Computed values

Q: What does Stillinger-Weber (force field) give for Hg3Zn2SeTe4 (R3m)?
A: The conventional cell volume (hexagonal axes) is 904.6 Å³ and the number of formula units Z is 3.

Task: estimate the DFT (LDA) result for CoVSi₂ (P4/mmm, No. 123).
Answer: conventional cell volume (4 atoms) 45.01 Å³

Q: What does DFT (LDA) give for MgSc₂Ni (P4/mmm, No. 123)?
A: The conventional cell volume is 72.76 Å³ and the number of formula units Z is 1.

Q: What does DFT-r2SCAN give for CaNi₄O₆ (Cmcm, No. 63)?
A: The conventional cell volume is 427.7 Å³ and the number of formula units Z is 4.

Q: What does DFT (LDA) give for monoclinic KO3Cl (P21/m)?
A: The conventional cell volume is 155.7 Å³ and the number of atoms in the cell is 10.

Q: What does r2SCAN+D3(BJ) give for ordered GaSe₀.₅S₀.₅ (R3m, No. 160)?
A: The conventional cell volume (hexagonal axes) is 275.1 Å³ and the number of atoms in the cell is 12.

Task: estimate the DFT (LDA) result for rutile RuO₂.
Answer: conventional cell volume 60.73 Å³ and number of atoms in the cell 6

Task: estimate the EAM (force field) result for Co₂NiCu₄ (P1, No. 1).
Answer: conventional cell volume (Z = 1) 80.29 Å³

Task: estimate the SevenNet-0+D3(BJ) (machine-learned potential) result for Ga₂TeS₄ (C2/m, No. 12).
Answer: conventional cell volume 319.8 Å³ and number of formula units Z 2

Q: What does DFT-r2SCAN give for NiCu₂Au₅ (P4/mmm, No. 123)?
A: The conventional cell volume (8 atoms) is 121.4 Å³.

Task: estimate the DFT-r2SCAN result for Co₂Pt₉Zn (P4/mmm, No. 123).
Answer: conventional cell volume 175.0 Å³, number of formula units Z 1 and volume per atom 14.58 Å³

Task: estimate the DFT (LDA) result for GeO2 (P63/mmc).
Answer: conventional cell volume (12 atoms) 238.8 Å³

Task: estimate the DFT-r2SCAN result for ErOs2 (Fd-3m).
Answer: conventional cell volume (24 atoms) 422.8 Å³ and volume per atom 17.62 Å³

Task: estimate the DFT-r2SCAN result for C15 CaNi2 (Fd-3m).
Answer: conventional cell volume 361.3 Å³ and number of formula units Z 8

Task: estimate the DFT (LDA) result for Sc₂YAlN₄ (P4mm, No. 99).
Answer: conventional cell volume (8 atoms) 90.33 Å³ and volume per atom 11.29 Å³

Q: What does PET-OMat-S (machine-learned potential) give for Mg₃BN₃ (P4/mmm, No. 123)?
A: The conventional cell volume is 76.37 Å³ and the number of atoms in the cell is 7.